Calculated properties

Crystal & Space group & Theory & Remark & Result \\
\hline
GeTa$_{2}$Te$_{6}$ & #15 & r²SCAN+rVV10 & - & total magnetic moment 0.00 μB per formula unit \\
Ta$_{3}$V$_{2}$BeSi$_{3}$ & #193 & LDA & - & total spin moment 0.00 μB per formula unit \\
BaAuBi & #194 & r2SCAN & - & magnetic moment 0.00 μB/formula unit \\
HoAu3 & P21/m & PBE & 4f moments left out & total spin moment per formula unit 0.00 μB \\
cubic double perovskite Sr$_{2}$AlSbO$_{6}$ & - & r²SCAN+rVV10 & - & magnetic moment 0.00 μB per formula unit \\
LuSiBr6 & P-31m & r²SCAN+rVV10 & - & net moment 0.00 μB per formula unit \\
La$_{2}$Rh$_{3}$Ga & #166 & r2SCAN & - & magnetic moment per formula unit 0.00 μB \\
Ag4In3Ga(SeO4)8 & C2/m & r²SCANh & - & total spin moment per formula unit 0.00 μB \\
Rb$_{12}$KO$_{7}$ & #148 & r²SCAN+rVV10 & - & total spin moment per formula unit 1.0 μB \\
Bi$_{2}$TeBr & #166 & rev-vdW-DF2 & - & magnetic moment per formula unit 0.00 μB \\
Hf$_{2}$Zr$_{3}$PbSb$_{3}$ & #63 & r²SCAN+rVV10 & - & net magnetic moment per formula unit 0.00 μB \\
Ba2LaRuO6 (barium lanthanum ruthenium oxide) & #148 & LDA & not the ground state & magnetic moment per formula unit 2.81 μB \\
ScTiAg4 & P4/mmm & HSE06 & other calculations of this phase find no net moment & net moment per formula unit 0.85 μB \\
CsCl-type GdCu & - & r2SCAN & other calculations of this phase find no net moment & net moment per formula unit 7.45 μB \\
YCI & #12 & r²SCAN+D4 & - & magnetic moment 0.00 μB/formula unit \\
ilmenite-type CoMnO$_{3}$ & - & LDA & - & total magnetic moment 0.00 μB per formula unit \\
Sc$_{3}$Hf$_{2}$TaCo$_{6}$ & #65 & r²SCAN+rVV10 & another spin order may be lower & net magnetic moment 4.23 μB/formula unit \\
MgCo3O4 & C2/m & PBEsol & not the ground state & net moment 9.00 μB per formula unit \\
NaY$_{2}$InTe$_{4}$ & #12 & HSEsol & - & total spin moment per formula unit 0.00 μB \\
FeNiRhZn & #216 & r2SCAN & - & magnetic moment 4.6 μB/formula unit \\
Sr4ZrRu3O12 & P21/c & r2SCAN & - & net magnetic moment 6.0 μB per formula unit \\
alpha-yttrium trialuminide & - & r²SCAN+rVV10 & - & net moment 0.00 μB/formula unit \\
Lu$_{2}$MnIr$_{4}$As$_{3}$ & #115 & MGGAC & not the ground state & total spin moment 3.43 μB per formula unit \\
YSb$_{3}$Te$_{6}$ & #160 & optB86b-vdW & - & magnetic moment 0.00 μB/formula unit \\